formula	method	remark	φ_Bn [eV]	φ_Bp [eV]
Ti3SiC2(0001) contact on InP(111)B	r2SCAN+rVV10 with HSE06 band edges	this method failed a lab check: a barrier's change between two metals on one substrate	0.154	1.23
VGe2 on SiGe(110)	r2SCAN with HSE06 band edges	-	0.725	0.309